{"compound": "Ba3Sc2O6(103) slab", "space_group": "#139", "system": "outermost layer Ba, subsurface 2 O", "method": "r2SCAN", "energy of filled surface states above the top of the valence band [eV]": 0.26, "unoccupied surface-state position below the conduction band edge [eV]": 0.28, "scalar surface stress ½ Tr f (positive if tensile) [N/m]": 0.6}
{"compound": "Ba2Ca(HPO4)2(H2PO4)2(010) slab", "space_group": "#14", "system": "outermost layer H, subsurface O, O, PO and H", "method": "r2SCAN", "energy of filled surface states above the top of the valence band [eV]": 0.26, "unoccupied surface-state position below the conduction band edge [eV]": 0.22, "scalar surface stress ½ Tr f (positive if tensile) [N/m]": 0.4}
{"compound": "Sr2BN2F(001) slab", "space_group": "#62", "system": "outermost layer Sr, subsurface N", "method": "r2SCAN", "energy of filled surface states above the top of the valence band [eV]": 0.40, "unoccupied surface-state position below the conduction band edge [eV]": 0.13, "scalar surface stress ½ Tr f (positive if tensile) [N/m]": 0.2}
{"compound": "Ca5MnO6(101) slab", "space_group": "#12", "system": "outermost layer Ca5MnO6, subsurface Ca5MnO6", "method": "r2SCAN+U", "energy of filled surface states above the top of the valence band [eV]": 0.31, "unoccupied surface-state position below the conduction band edge [eV]": 0.74, "scalar surface stress ½ Tr f (positive if tensile) [N/m]": 2.2}
{"compound": "mullite-type Bi2Ga2Al2O9(010) slab", "system": "outermost layer Bi (out of BiGa), subsurface 2 O, Ga (out of BiGa) and O", "method": "r2SCAN", "energy of filled surface states above the top of the valence band [eV]": 0.38, "scalar surface stress ½ Tr f (positive if tensile) [N/m]": 1.5}